DFT results

TiFeSi (Amm2, no. 38) by r2SCAN -> elastic stiffness C11 196 GPa, elastic stiffness C12 138 GPa, elastic stiffness C13 115 GPa, elastic stiffness C22 281 GPa, elastic stiffness C23 73.5 GPa, elastic stiffness C33 303 GPa
TiSnO₃ (I4/m, no. 87), vacancy on the oxygen sublattice (VO), site multiplicity 8, Wyckoff letter h, frac. coords 0.05 0.76 0 by r2SCAN+rVV10 with HSE06 band edges (remark: further charges may be stable; By its imaginary polar vibration the perfect crystal would distort at 0 K, and these numbers are for the undistorted form) -> (2+/+) charge transition level above the VBM 1.60 eV, (2+/+) charge transition level below the CBM 0.56 eV, (+/0) charge transition level above the VBM 1.81 eV, (+/0) charge transition level below the CBM 0.34 eV
Hg₃TeO₆ (Ia3̄, no. 206) by r2SCAN -> formation enthalpy -0.71 eV atom⁻¹
Ba5B4O10F2 (C2/c), (10-1) surface, ending in Ba over O by r2SCAN -> specific surface energy 0.63 J m-2
I-43m Pd16S7(110) on Fm-3m TiC(100) by r2SCAN+rVV10 -> ideal work of separation (W_sep) 2.34 J m-2, minimum interfacial distance 1.80 Å
PbCd₂SSe₂ (Cm, no. 8) by PBEsol -> V/N 29.9 Å^3/atom
Zr₂Se₃ (P3̄1c, no. 163) by r2SCAN -> real relative permittivity (n² − k²) at 633 nm 1.9, imaginary part of the relative permittivity at 633 nm 5.3
amorphous InGaZnO4, Fe on In's site, mean over sites by HSE06 (remark: this method failed its lab check; a learned potential made the glass) -> effective electron–electron correlation energy U (charge state 0) 2.30 eV
K₂PbCl₄F₂ (C2/m, no. 12) by r2SCAN+rVV10 -> electron effective mass along the b axis 0.52 m_0, electron effective mass along a direction 4° from [001] 0.70 m_0, me* at 4° from the (100) plane normal 1.3 m_0
Co₂Ni₃Pt₃ (Immm, no. 71) by r2SCAN -> elastic stiffness C11 295 GPa, elastic stiffness C12 215 GPa, elastic stiffness C13 185 GPa, elastic stiffness C22 303 GPa, elastic stiffness C23 170 GPa, elastic stiffness C33 339 GPa
RbSb₄F₁₃ (I4/m, no. 87), p-type transport by HSE06 + SOC (remark: The holes are so heavy that they may hop rather than move in bands, which the calculation assumes) -> highest power factor normalised by the relaxation time at room temperature 7.3 ×10¹⁰ W/(m K² s), highest power factor normalised by the relaxation time at 600 K 11 ×10¹⁰ W/(m K² s), highest power factor normalised by the relaxation time at 900 K 12 ×10¹⁰ W/(m K² s)
monopotassium phosphoramidate (P2₁/c, no. 14), p-type transport by HSE06 + SOC (remark: The holes are so heavy that they may hop rather than move in bands, which the calculation assumes) -> thermoelectric power (TEP) at 600 K with doping of 1e+18 per cubic centimetre 836 μV/K, thermoelectric power (TEP) at 600 K with doping of 1e+19 per cubic centimetre 638 μV/K, thermoelectric power (TEP) at 600 K with doping of 1e+20 per cubic centimetre 439 μV/K, thermoelectric power (TEP) at 600 K with doping of 1e+21 per cubic centimetre 238 μV/K
HgIn₄P₄S (112̄0) (R3m, no. 160), 8.3 Å thick film by HSE06 -> specific surface energy 0.56 J m-2
InCrSbO₆ (P4₂nm, no. 102) by r2SCAN+U -> elastic stiffness C11 273 GPa, elastic stiffness C12 184 GPa, elastic stiffness C13 152 GPa, elastic stiffness C33 418 GPa, elastic stiffness C44 58.9 GPa, elastic stiffness C66 202 GPa
Ga₅As₃S₃ (Pmm2, no. 25), T = 300 K by r2SCAN -> lattice thermal conductivity κL of an individual 100 nm crystallite along the a axis 10 W/mK, b-axis lattice thermal conductivity of a single 100 nm grain 3.3 W/mK, intragrain lattice thermal conductivity along c for a grain size of 100 nm 4.8 W/mK
C₁₂H₆F₂N₂O₂ (P1̄, no. 2) by HSE06 -> calculated band gap Eg 3.78 eV